{"compound": "Al2MgSiN4", "space_group": "I-42m", "system": "Be substituting for Al, Δμ at the growth limit of lowest defect ΔH_f", "method": "r²SCAN with HSE06 band edges", "remark": "further charges may be stable", "formation energy at the VBM for charge state 0 [eV]": 2.60, "formation energy at the VBM for charge state -1 [eV]": 3.82}
{"compound": "Ir3ZnGa2", "space_group": "P4/mmm", "method": "r2SCAN meta-GGA", "rigidity modulus [GPa]": 104, "E [GPa]": 273, "Poisson's ratio (μ)": 0.31, "theoretical density [g/cm^3]": 15.8, "bulk modulus [GPa]": 244, "universal elastic anisotropy (A_U)": 0.02}
{"compound": "ordered Sn0.4Si0.2Ge0.4", "space_group": "P1", "system": "neutral interstitial Sn, 30-atom supercell", "method": "HSEsol", "near-Fermi-level density of states (DOS, window half-width ≈ 0.4 eV) [states/eV per atom]": 0.124}
{"compound": "Bi25O38", "space_group": "P1", "method": "r2SCAN meta-GGA", "rigidity modulus [GPa]": 28.3, "E [GPa]": 68.8, "Poisson's ratio (μ)": 0.22, "theoretical density [g/cm^3]": 8.81, "bulk modulus [GPa]": 40.3, "universal elastic anisotropy (A_U)": 0.36}
{"compound": "VSe5", "space_group": "Cmcm", "system": "nanosheet, layer count 1", "method": "r²SCAN+D3(BJ)", "cleavage energy [J m-2]": 0.33}
{"compound": "Ta2O5", "space_group": "Cm", "system": "Hf on Ta's site, site 2a at 0.48 0 0.45", "method": "r²SCAN with HSE06 band edges", "E(0/1-) - E_VBM [eV]": 0.91, "E_CBM - E(0/1-) [eV]": 3.73}
{"compound": "TaAl2AsO8", "space_group": "Cmmm", "method": "N12", "remark": "doubtful", "average high-frequency dielectric constant": 4.391, "isotropically averaged refractive index n(λ → ∞)": 2.095}
{"compound": "w-boron nitride", "system": "In substituting for B, 1 out of 36", "method": "r2SCAN meta-GGA", "lattice constant a [angstrom]": 2.577, "unit-cell edge length c [angstrom]": 4.260, "mean dopant–neighbour distance over the 4 closest atoms [angstrom]": 1.924, "per-atom volume change ΔV/V_0 [%]": 3.871}
{"compound": "TaInSr2O6", "space_group": "I4/m", "system": "missing Sr atom", "method": "r²SCAN with HSE06 band edges", "remark": "The perfect crystal gains by a distortion that a defect or a carrier set off in another calculation, so it is probably unstable at 0 K, and these numbers are for the undistorted form", "unpaired-spin count for q = +4": 0.00, "unpaired-spin count for q = +3": 1, "unpaired-spin count for q = +2": 0.00, "unpaired-spin count for q = -1": 1, "unpaired-spin count for q = -2": 0.00}
{"compound": "melt-quenched amorphous B38C31N20H11 (3.148 g/cm3)", "method": "r²SCAN+rVV10", "remark": "a learned potential made the glass; the glass is under strong stress", "harmonic phonon specific heat at 100 K [J/g·K]": 0.0781, "harmonic phonon specific heat at 150 K [J/g·K]": 0.212, "harmonic phonon specific heat at 200 K [J/g·K]": 0.386, "harmonic phonon specific heat at 250 K [J/g·K]": 0.576, "harmonic phonon specific heat at room temperature [J/g·K]": 0.764, "harmonic phonon specific heat at 400 K [J/g·K]": 1.10}
{"compound": "Cs2Li3Br5", "space_group": "C2/m", "system": "(010) surface, 8.7 Å film", "method": "GGA-PBEsol", "surface ionization energy [eV]": 6.07}
{"compound": "orthorhombic Ca2Ge (001) on rock-salt KI (100)", "method": "r²SCAN+rVV10", "separation work [J m-2]": 0.384, "shortest nearest-neighbor distance across the interface [angstrom]": 3.21, "interfacial dipole energy [eV]": 0.893}
{"compound": "VCu3Te3Se", "space_group": "R3m", "system": "temp. 600 K", "method": "r2SCAN meta-GGA", "phonon frequency at 50% of cumulative κ_lat (grain size 100 nm) [cm^-1]": 41, "phonon frequency at 90% of cumulative κ_lat (grain size 100 nm) [cm^-1]": 85}
{"compound": "NiTa2P", "space_group": "Amm2", "method": "r2SCAN meta-GGA", "ρ × λ (worst axis) [×10⁻¹⁶ Ω m²]": 21.3}
{"compound": "Mn2DyO5", "space_group": "Pbam", "system": "(100) face, terminated by O over O and Dy, from the bulk band edges", "method": "r²SCAN+U", "remark": "4f levels left out", "surface ionization energy [eV]": 5.79}
{"compound": "CdBaSbF", "space_group": "P4/nmm", "system": "(101) face, terminated by Sb over CdF", "method": "r²SCAN+rVV10", "filled surface-state level above E_v [eV]": 0.17, "tensile surface stress τ averaged over in-plane directions [N/m]": 0.4}